BiInK2Br6 in R3, No. 146 by HSE06 => volume of the unit cell (hexagonal axes) 1199 Å³, number of atoms in the cell 30, volume per atom 39.96 Å³
V2AsTe3I in P3m1 by r²SCAN+D4 => unit cell volume 190.3 Å³, number of formula units Z 1
C6H2I2N2O in P212121, No. 19 by rVV10 => unit cell volume 811.3 Å³, number of formula units Z 4
MoAgO2F4 in P-1, No. 2 by HSE06 => conventional cell volume 274.7 Å³, number of atoms in the cell 16
Ag4Sn in R-3m by vdW-DF-cx => cell volume V (hexagonal axes, Z = 3) 278.0 Å³, volume per atom 18.53 Å³
CaSr2ONF in Imm2, No. 44 by r²SCAN => volume of the unit cell 203.2 Å³, number of atoms in the cell 12
Zn2CdCu3O6 in P3m1, No. 156 by MACE-MPA-0 (machine-learned potential) => unit cell volume 152.0 Å³, number of atoms in the cell 12
SnHgAg2S3Te in Cm, No. 8 by SevenNet-l3i5+D3(BJ) (machine-learned potential) => volume of the conventional unit cell (16 atoms) 414.3 Å³
Zn2HgS2Te in P3m1, No. 156 by r²SCAN => cell volume 293.6 Å³, number of atoms in the cell 12
Rh2InAl in P4/mmm by r²SCAN => volume of the conventional unit cell 59.40 Å³, number of formula units Z 1
Ga2NbV2 in P4/mbm, No. 127 by PET-OMat-S (machine-learned potential) => volume of the unit cell 152.3 Å³, number of formula units Z 2
PtAgBi in F-43m by r²SCAN => volume of the unit cell 271.2 Å³, number of formula units Z 4
Hg2STe in P3m1, No. 156 by PET-OMat-S (machine-learned potential) => conventional cell volume 127.6 Å³, number of formula units Z 1
InZrMg in P63/mmc, No. 194 by r²SCAN => volume of the conventional unit cell 129.6 Å³, number of atoms in the cell 6
HgBr2 in P42/mnm, No. 136 by r²SCAN => cell volume 204.4 Å³, number of atoms in the cell 6
half-Heusler RhMnSb by SevenNet-l3i5 (machine-learned potential) => unit-cell volume (12 atoms) 228.3 Å³, volume per atom 19.03 Å³
V2CuBaF11 in I4/m, No. 87 by PBE+U => unit cell volume (60 atoms) 733.8 Å³
In3B2P2As3 in R3m by PBEsol => unit cell volume (hexagonal axes) 629.9 Å³, number of formula units Z 3, volume per atom 21.00 Å³
Au6HfMg5 in C2/m, No. 12 by MACE-MPA-0 (machine-learned potential) => unit cell volume (24 atoms) 442.5 Å³
RhNi2Sr2 in Immm, No. 71 by r²SCAN => volume of the unit cell (10 atoms) 206.8 Å³, volume per atom 20.68 Å³
AgKAsCl6 in C2, No. 5 by SevenNet-l3i5 (machine-learned potential) => cell volume 541.0 Å³, number of atoms in the cell 18
AlGaAg2S4 in I-4, No. 82 by LDA => conventional cell volume 324.8 Å³, number of formula units Z 2, volume per atom 20.30 Å³
NaPu2F7 in R-3m by r²SCAN => volume of the conventional unit cell (hexagonal axes, Z = 3) 473.4 Å³, volume per atom 15.78 Å³
Au3Hf2 in P4/nmm, No. 129 by r²SCAN+D3(BJ) => conventional cell volume 184.5 Å³, number of formula units Z 2, volume per atom 18.45 Å³